Calculated properties

formula; space group; functional; cell volume [Å³]; number of formula units Z
PtMoO4; P2/c; r2SCAN; 134.5; 2
ZrAg2Zn; Fm-3m; PBEsol; 275.2; 4